Simulation summary

monoclinic AsCu3Se4 (space group Pm), with the lattice vectors of Cu3AsS4; DFT (r2SCAN); density of states within about 0.2 eV of the Fermi level: 0.517 states/eV per atom